First-principles data

CH<sub>3</sub>O<sub>3</sub>PSn in No. 14; r2SCAN+rVV10 and r2SCAN; electron Frohlich coupling 3.01; electron polaron binding 136 meV; electron polaron mass 1.8 m_e; mean longitudinal polar phonon 43 meV
La<sub>4</sub>Cu<sub>6</sub>MgS<sub>10</sub> in No. 2; r²SCAN; electron Frohlich coupling 1.41; electron polaron binding 46 meV; electron polaron mass 1.2 m_e; hole Frohlich coupling 1.51; hole polaron binding 49 meV; hole polaron mass 1.4 m_e
Y<sub>3</sub>BiO<sub>3</sub> in No. 12; r²SCAN; electron Frohlich coupling 1.78; electron polaron binding 79 meV; hole Frohlich coupling 1.24; hole polaron binding 56 meV; mean longitudinal polar phonon 43 meV
Ba<sub>3</sub>Sn<sub>2</sub>O<sub>7</sub> in No. 65; r2SCAN+rVV10 and r2SCAN; electron Frohlich coupling 1.86; electron polaron binding 97 meV; electron polaron mass 0.47 m_e; mean longitudinal polar phonon 51 meV
CaB<sub>3</sub>O<sub>5</sub>(OH) in No. 33; r²SCAN; electron Frohlich coupling 2.66; electron polaron binding 213 meV; electron polaron mass 1.1 m_e; hole Frohlich coupling 10.4; mean longitudinal polar phonon 77 meV
double perovskite Sr<sub>2</sub>YTaO<sub>6</sub>; r²SCAN; electron Frohlich coupling 2.74; electron polaron binding 198 meV; electron polaron mass 1.5 m_e; mean longitudinal polar phonon 70 meV
SrTiF6 in R-3; r²SCAN; electron Frohlich coupling 17.2; mean longitudinal polar phonon 50 meV
LiSiBO<sub>4</sub> in No. 82; r²SCAN; electron Frohlich coupling 1.87; electron polaron binding 207 meV; electron polaron mass 0.82 m_e; hole Frohlich coupling 4.24; hole polaron binding 486 meV
orthorhombic AgGaS<sub>2</sub>; r²SCAN; electron Frohlich coupling 0.429; electron polaron binding 16 meV; electron polaron mass 0.20 m_e; hole polaron binding 37 meV; mean longitudinal polar phonon 37 meV
AgMgRhF<sub>6</sub> in No. 163; r²SCAN; electron Frohlich coupling 8.10; hole Frohlich coupling 7.47; mean longitudinal polar phonon 38 meV
LiSi2N3 in Cmc21; r²SCAN; electron Frohlich coupling 1.36; electron polaron binding 152 meV; electron polaron mass 1.1 m_e; hole Frohlich coupling 2.63; hole polaron binding 298 meV; hole polaron mass 5.4 m_e
K<sub>3</sub>Na(SeO<sub>4</sub>)<sub>2</sub> in No. 15; r²SCAN; electron Frohlich coupling 4.05; electron polaron binding 154 meV; electron polaron mass 1.5 m_e; mean longitudinal polar phonon 36 meV
Mg<sub>2</sub>VO<sub>3</sub>(PO<sub>4</sub>) in No. 8; r²SCAN; electron Frohlich coupling 8.22; mean longitudinal polar phonon 78 meV
K<sub>2</sub>C<sub>2</sub>O<sub>4</sub> in No. 55; r²SCAN; electron Frohlich coupling 6.30; hole Frohlich coupling 10.0; mean longitudinal polar phonon 36 meV
CaMg<sub>2</sub>BiP in No. 156; r2SCAN+rVV10 and r2SCAN; electron Frohlich coupling 0.781; electron polaron binding 26 meV; electron polaron mass 0.49 m_e; hole Frohlich coupling 0.652; hole polaron binding 22 meV; hole polaron mass 0.47 m_e
calcium ferrite-type SrIn<sub>2</sub>O<sub>4</sub>; r²SCAN; electron Frohlich coupling 1.26; electron polaron binding 81 meV; electron polaron mass 0.34 m_e; mean longitudinal polar phonon 63 meV
Lu2W3O12 in C2/c; r²SCAN; electron Frohlich coupling 4.87; electron polaron binding 300 meV; hole Frohlich coupling 5.29; hole polaron binding 328 meV; mean longitudinal polar phonon 57 meV
Ba<sub>2</sub>MgSb<sub>2</sub> in No. 36; r2SCAN+rVV10 and r2SCAN; electron Frohlich coupling 0.853; electron polaron binding 16 meV; electron polaron mass 0.42 m_e; hole Frohlich coupling 0.913; hole polaron binding 17 meV; hole polaron mass 0.50 m_e
C3H4AgN3 in Pna21; r2SCAN+rVV10 and r2SCAN; electron Frohlich coupling 2.23; electron polaron binding 43 meV; electron polaron mass 1.6 m_e; mean longitudinal polar phonon 19 meV
NdBr3 in Cmcm; r2SCAN+rVV10 and r2SCAN; electron Frohlich coupling 2.94; electron polaron binding 68 meV; electron polaron mass 2.0 m_e; hole Frohlich coupling 3.00; hole polaron binding 70 meV; mean longitudinal polar phonon 22 meV
Bi<sub>2</sub>TeO<sub>6</sub> in No. 14; r²SCAN; electron Frohlich coupling 3.27; electron polaron binding 175 meV; electron polaron mass 2.6 m_e; mean longitudinal polar phonon 51 meV
ZnBeSe2 in I-42d; r²SCAN; electron Frohlich coupling 0.513; electron polaron binding 21 meV; electron polaron mass 0.30 m_e; hole Frohlich coupling 0.804; hole polaron binding 33 meV; mean longitudinal polar phonon 41 meV
K<sub>2</sub>AlF<sub>5</sub>·H<sub>2</sub>O in No. 63; r²SCAN; electron Frohlich coupling 4.67; electron polaron binding 223 meV; electron polaron mass 1.8 m_e; hole Frohlich coupling 18.9; mean longitudinal polar phonon 44 meV
Ba3GeS5 in Pnma; r2SCAN+rVV10 and r2SCAN; electron Frohlich coupling 2.86; electron polaron binding 80 meV; electron polaron mass 1.7 m_e; hole Frohlich coupling 3.77; hole polaron binding 108 meV
SbF<sub>4</sub> in No. 14; r2SCAN+rVV10 and r2SCAN; electron Frohlich coupling 7.83; hole Frohlich coupling 13.3; mean longitudinal polar phonon 34 meV
cubic Sm<sub>2</sub>O<sub>3</sub>; r²SCAN; electron Frohlich coupling 1.90; electron polaron binding 131 meV; electron polaron mass 0.76 m_e; mean longitudinal polar phonon 67 meV
CaLa<sub>2</sub>GeO<sub>6</sub> in No. 148; r²SCAN; electron Frohlich coupling 5.61; hole Frohlich coupling 3.73; hole polaron binding 237 meV; hole polaron mass 3.9 m_e; mean longitudinal polar phonon 60 meV
CaTi<sub>2</sub>O<sub>5</sub> in No. 55; r²SCAN; electron Frohlich coupling 3.83; electron polaron binding 337 meV; mean longitudinal polar phonon 83 meV
Y<sub>3</sub>Sc<sub>2</sub>Al<sub>3</sub>O<sub>12</sub> in No. 230; r²SCAN; electron Frohlich coupling 2.78; electron polaron binding 210 meV; electron polaron mass 1.7 m_e; hole Frohlich coupling 4.30; hole polaron binding 333 meV; hole polaron mass 7.0 m_e
SbSe<sub>2</sub> in No. 12; r2SCAN+rVV10 and r2SCAN; electron Frohlich coupling 0.950; electron polaron binding 15 meV; electron polaron mass 0.29 m_e; mean longitudinal polar phonon 16 meV
NaAuO<sub>2</sub> in No. 63; r²SCAN; electron Frohlich coupling 2.36; electron polaron binding 100 meV; electron polaron mass 1.5 m_e; hole Frohlich coupling 3.40; hole polaron binding 151 meV; hole polaron mass 4.4 m_e
SrBiO2I in Cmcm; r²SCAN; electron Frohlich coupling 2.66; electron polaron binding 90 meV; hole Frohlich coupling 4.55; hole polaron binding 165 meV; mean longitudinal polar phonon 34 meV